| Formula | Space group | Case | Method | Remark | Wire-grid extinction ratio (ER) at λ = 248 nm [dB] | 248 nm transmittance as a wire-grid polarizer [%] | Film refractive index at 248 nm | k$_{film}$(248 nm) |
|---|---|---|---|---|---|---|---|---|
| hexagonal Nb$_7$Si$_2$N$_{10}$ | No. 194 | gap: HSE06, wavelength: 248, period: 100, width: 30, height: 150 | an index that was given by hand | with an index that was given by hand | 43.3 | 41 | 2.78 | 1.90 |
| Mn5Ga3 | Cmmm | gap: HSE06, wavelength: 248, period: 100, width: 30, height: 150 | an index that was given by hand | with an index that was given by hand | 31.0 | 45 | 2.17 | 2.06 |